DFT results

Cu2 In1 La3 (No. 123) / r²SCAN / unit cell volume (6 atoms): 158.3 Å³
Ge1 Si1 (No. 166) / PET-OMat-S (machine-learned potential) / unit cell volume (hexagonal axes): 263.4 Å³ / number of formula units Z: 6
NaAm5Se8 (I-4) / r2SCAN+rVV10 / unit cell volume: 678.7 Å³ / number of atoms in the cell: 28
MoCoGe4 (Pmc21) / PBEsol / unit cell volume (12 atoms): 175.3 Å³ / volume per atom: 14.61 Å³
ZnWN2 (P63mc) / PBEsol / unit cell volume: 84.00 Å³ / number of formula units Z: 2
Co4 Ge3 Si1 (No. 146) / SevenNet-l3i5+D3(BJ) (machine-learned potential) / unit cell volume (hexagonal axes, 24 atoms): 279.8 Å³
Zn3Si2O7 (P21) / r²SCAN / unit cell volume (48 atoms): 604.3 Å³ / volume per atom: 12.59 Å³
C14 Laves phase KAu2 / CHGNet 0.3.0 (machine-learned potential) / unit cell volume: 301.1 Å³ / number of formula units Z: 4